Calculated properties

compound, space group, functional, result
Zr3HfCN3, I4mm, SG4, conventional cell volume (16 atoms) 190.3 Å³; volume per atom 11.89 Å³
Th2O(AsO3)(AsO4), Cm, r2SCAN, conventional cell volume (Z = 2) 367.9 Å³
Zn4Hg4S4TeSe3, "P3m1, #156", PBE, conventional cell volume 415.2 Å³; number of atoms in the cell 16; volume per atom 25.95 Å³
Ca2TaZrO6, "R3, #146", MACE-MPA-0 (machine-learned potential), conventional cell volume (hexagonal axes) 396.7 Å³; number of formula units Z 3